DFT results

Q: What does r2SCAN+U give for MnO<sub>2</sub>H (No. 1)?
A: The highest magnetic moment on any atom is 3.34 Bohr magnetons, the net magnetization is 0.00 T and the energy advantage of parallel spin alignment over the best alternative arrangement is -3 meV per magnetic atom.

Q: What does LDA give for an atomically thin sheet of 1T-HfS<sub>2</sub> (N = 2 layers)?
A: The energy of cleavage is 0.2 J/m^2.

Task: estimate the r2SCAN result for ordered W<sub>0.5</sub>Mo<sub>0.5</sub>GeSi (No. 123).
Answer: softest optical mode frequency at q = 0 (negative if unstable) 137.1 cm⁻¹

Task: estimate the r2SCAN+rVV10 result for BiCa<sub>2</sub>Cl (No. 166).
Answer: static dielectric constant ε<sub>0</sub> 23

Task: estimate the PBEsol result for PtNb (No. 194) (remark: without LO-TO splitting).
Answer: highest Γ-point phonon frequency 218 cm⁻¹

Task: estimate the r2SCAN+rVV10 result for Sn<sub>2</sub>CrNaS<sub>6</sub> (No. 162).
Answer: ρ 3.59 g cm⁻³ and crystal binding energy relative to isolated atoms 3.86 eV per atom

Task: estimate the PBE result for neutral Ge<sub>Mg</sub> (site 1 of 2) in TiMg<sub>2</sub>GeO<sub>6</sub> (No. 146) (calculated in a cell of 40 atoms).
Answer: calculated widest band gap in the vicinity of the Fermi level 1.784 eV and calculated energy gap between occupied and unoccupied states 1.338 eV

Task: estimate the PBEsol result for NaTl-type LiZn (Fd-3m) (+5.4% shear strain between [001] and [110]).
Answer: mean density of states in a window of roughly ±0.2 eV centred on E<sub>F</sub> 0.305 states/eV per atom, average Fermi velocity 10.05 10⁵ m/s, directionally averaged bare plasma frequency 7.965 eV, ρ × λ (directional average) 8.292 10⁻¹⁶ Ω m², energy difference ΔE with respect to the unstrained lattice 6.481 meV/atom and shear component of the stress tensor 2.824 GPa

Task: estimate the LDA result for an In<sub>2</sub>Sc<sub>2</sub>YN<sub>5</sub>(010) slab (No. 44) (slab thickness = 4.6 Å).
Answer: E<sub>surf</sub> 1.1 J/m^2

Q: What does HSE06 give for ScTmTeS<sub>2</sub> (No. 44) (remark: 4f levels left out)?
A: The calculated energy gap is 2.0 eV.

Task: estimate the r2SCAN+rVV10 result for PdTl<sub>2</sub>Br<sub>3</sub>F (No. 38).
Answer: atomic volume 28 Å³/atom

Q: What does LDA give for ordered MgAgSb<sub>0.5</sub>As<sub>0.5</sub> (No. 115)?
A: The mean density of states in a window of roughly ±0.4 eV centred on E<sub>F</sub> is 0.160 states/eV per atom.

Q: What does HSE06 give for rock-salt BaSe (Fm-3m)?
A: The calculated energy gap is 2.8 eV.
Experiment gives it a band gap of 3.42 eV (NaCl structure, 2 K, indirect, X-Gamma).

Q: What does r2SCAN give for ThMn<sub>2</sub>Se<sub>4</sub> (No. 97)?
A: The electron band mass is 1.25 m_e.

Q: What does r2SCAN+D4 give for Li<sub>4</sub>SeBr<sub>2</sub> (No. 160)?
A: The ρ is 2.93 g cm⁻³ and the E<sub>compound</sub> − E<sub>competing</sub> phases is 42 meV/atom.

Q: What does PBEsol give for hexagonal InGaO3 (P63/mmc)?
A: The softest optical mode frequency at q = 0 (negative if unstable) is 82.20 cm⁻¹, the κ<sub>l</sub>,avg (300 K) is 21.83 W/m·K, the c-axis phonon thermal conductivity κ<sub>ph</sub> at T = 300 K is 20.21 W/m·K and the Tr(κ<sub>L</sub>)/3 at 300 K with zero isotopic mass variance is 21.93 W/m·K.

Q: What does HSE06 give for CuKTe (No. 194)?
A: The calculated minimum direct band gap is 1.65 eV.

Q: What does G₀W₀@r2SCAN give for ZrAl<sub>2</sub>MgN<sub>4</sub> (No. 82)?
A: The calculated minimum direct gap minus fundamental gap from G0W0, excluding exciton binding is 0.09 eV.

Q: What does r2SCAN give for InRh<sub>3</sub>C (No. 221)?
A: The calculated energy gap is 0.0 eV.

Task: estimate the r2SCAN+U result for VO<sub>3</sub>H<sub>2</sub> (No. 15).
Answer: ρ 3.29 g cm⁻³ and E<sub>compound</sub> − E<sub>competing</sub> phases -9 meV/atom
Experiment gives it a density of 3.24 g/cm³ (duttonite).

Task: estimate the PBE result for Be<sub>4</sub>MgCN<sub>2</sub> (No. 166).
Answer: rigidity modulus 180 GPa and Young modulus 409 GPa

Q: What does PBE give for SnAg<sub>4</sub>Mg<sub>3</sub> (No. 229)?
A: The ρ is 6.66 g cm⁻³, the E<sub>compound</sub> − E<sub>competing</sub> phases is 32 meV/atom, the crystal binding energy relative to isolated atoms is 2.39 eV per atom and the electronic DOS g(E<sub>F</sub>) is 0.29 per eV per atom.

Task: estimate the r2SCAN+rVV10 result for PtNa<sub>2</sub>Br<sub>6</sub> (No. 162).
Answer: calculated minimum direct band gap 2.00 eV

Task: estimate the VASP (PBEsol) result for SnS-based alloy (SnSe fraction: 30%, dopant: Na, doping level: 10^18.4/cm³, growth temp.: 300 °C, anion share: 1) (remark: in holes, at the solubility limit).
Answer: common logarithm of the doping limit per cubic centimetre 20.16